Calculated properties

crystal	symmetry	system	functional	result
LiYRhAs	F-43m	on the lattice of LiYRhSb	r²SCAN50	calculated direct band gap 1.675 eV
monoclinic NaLiMgZrSe4	#10	-	DFT-HSE06	calculated direct band gap 1.342 eV; hole effective mass (harmonic mean over directions) 0.473 m_e
monoclinic C5H5NO3S	#14	under 2 GPa	vdW-DF-C09	calculated direct band gap 2.653 eV
trigonal Sr2SnTe3	#164	using the Ca2SnTe3 cell parameters	DFT-PBEsol	calculated direct band gap 1.187 eV
cubic NaCdIrH6	#216	under 2.5 GPa	HISS+SOC	calculated direct band gap 5.536 eV
trigonal In3SeF7	#156	2D sheet, 1L	rVV10	calculated direct band gap 2.697 eV
ScGa2Al2N5	R3m	-1% biaxial strain in the (0001) plane	evGW0@r²SCAN	calculated direct band gap 4.013 eV